When RhPt<sub>2</sub> [Immm] is calculated with r2SCAN + spin-orbit coupling, the anisotropy field is 13 T, the magnetic hardness parameter √(K/(μ₀M_s²)) is 3.62, the upper bound on (BH)_max is 52 kJ/m³ and the spin-only saturation magnetization μ₀M_s is 0.51 T.